When CuAlTe2 (Amm2) is calculated with r²SCAN+D3(BJ)-ATM, the conventional cell volume is 201.5 Å³ and the number of formula units Z is 2.

When ordered ZrS1.5Te0.5 (No. 166) is calculated with DFT (PBE), the conventional cell volume (hexagonal axes) is 920.3 Å³ and the number of atoms in the cell is 36.